monoclinic O₉PuV₃ (C2/c) by r²SCAN+U => theoretical density 3.59 g/cm³
glassy In₂₀Te₈₀ by r²SCAN+rVV10 (remark: a learned potential made the glass) => density (d) 5.731 g/cm³, average coordination number 2.87, mean bond length 2.859 Å, formation energy -0.104 eV/atom
CaCu2Sn2 (C2/m) by r²SCAN => theoretical density 6.36 g/cm³, formation energy with respect to competing phases -12 meV atom⁻¹, E_coh 3.62 eV/atom, density of states at the Fermi level 0.34 per eV per atom
melt-quenched amorphous Ni₆₈Si₂₄Zr₈ by r²SCAN (remark: a learned potential made the glass) => density (d) 7.664 g/cm³, average coordination number 12.037, mean bond length 2.539 Å, formation energy -0.427 eV/atom
orthorhombic B₄HfTa₂ (Immm) by r²SCAN => theoretical density 13.02 g/cm³, formation energy with respect to competing phases 17 meV atom⁻¹, E_coh 7.67 eV/atom, density of states at the Fermi level 0.13 per eV per atom
TiV2S6 (P-31m) by r²SCAN+rVV10 => theoretical density 3.493 g/cm³, average nearest-neighbor distance 2.372 Å, unit-cell parameter a 5.707 Å, lattice parameter c 5.765 Å, average of the 6 shortest interatomic distances from the V site 2.369 Å
α-OSn (P4/nmm), treated as non-magnetic by r²SCAN => theoretical density 6.25 g/cm³, E_coh 4.41 eV/atom; vs observed: OSn (P4/nmm): cohesive energy = 833 kJ/mol, or 4.32 eV per atom (heats of formation); OSn (tetragonal, P4/nmm): density = 6.446 g/cm³ (273 K)
hexagonal Mn5Si3 (P63/mcm) by r²SCAN => theoretical density 5.89 g/cm³, formation energy with respect to competing phases -60 meV atom⁻¹, E_coh 4.15 eV/atom, density of states at the Fermi level 0.35 per eV per atom; vs observed: density = 6.02 g/cm³ (X-ray)
orthorhombic Ag₅AuTi₄ (Amm2) by r²SCAN => theoretical density 8.979 g/cm³, average nearest-neighbor distance 2.798 Å, unit-cell parameter a 4.814 Å, cell parameter along the b axis 4.813 Å, lattice parameter c 14.81 Å, average nearest-neighbor distance around Au (CN = 10) 2.850 Å
KBaFe3O6 (P21) by r²SCAN+U => theoretical density 4.27 g/cm³, formation energy with respect to competing phases 103 meV atom⁻¹
glassy 65.7Al₂O₃–20B₂O₃–4.8Li₂O–9.5SiO₂ (mol%) by r²SCAN+rVV10 (remark: a learned potential made the glass) => density (d) 2.841 g/cm³, tensile modulus 121.237 GPa, ⟨CN_cation⟩ 4.196, mean bond length 1.738 Å, formation energy -3.011 eV/atom
tetragonal AlF₄Rb (P4/mbm) by r²SCAN+rVV10 => theoretical density 3.89 g/cm³, formation energy with respect to competing phases -28 meV atom⁻¹, E_coh 5.04 eV/atom